First-principles data

Compound; Space group; Functional; Result
rhombohedral SmRbTe2; No. 166; r2SCAN+rVV10; unit cell volume (hexagonal axes, Z = 3) 458.3 Å³
tetragonal CoFeBaP2; No. 119; GGA-PBEsol; "unit cell volume (10 atoms) 170.8 Å³; volume per atom 17.08 Å³"
TiV6Mo5; Cmmm; r2SCAN+SOC; "unit cell volume 345.4 Å³; number of atoms in the cell 24"
trigonal GaIn5P5As; No. 156; r²SCAN; "unit cell volume 303.3 Å³; number of formula units Z 1"
monoclinic Cu2SiS3; Cc; r2SCAN-L; unit cell volume (Z = 4) 420.8 Å³
monoclinic Al4Ni3Nb; No. 6; HSE; "unit cell volume 106.8 Å³; number of formula units Z 1"
tetragonal SnZnBeSiAs4; No. 82; MACE-MPA-0 (machine-learned potential); "unit cell volume (Z = 2) 362.9 Å³; volume per atom 22.68 Å³"
tetragonal Pt4RhSc5; No. 123; GGA-PBEsol; "unit cell volume 171.0 Å³; number of atoms in the cell 10; volume per atom 17.10 Å³"